First-principles data

PBEsol+DMFT run on Nb2TiSi2 [P4/mbm, No. 127] finished: Sommerfeld coefficient γ = 2.990 mJ/(mol K²)
r²SCAN run on BiIn2Au3 [Cmcm, No. 63] finished: formation energy relative to the convex hull = 4 meV atom⁻¹, atomisation energy per atom = 3.08 eV atom⁻¹, N(EF) = 0.30 per eV per atom, bare linear specific-heat coefficient γb = 4.32 mJ/(mol K²), density ρ = 12.12 g/cm3, formation enthalpy with spin-orbit coupling = -0.185 eV atom⁻¹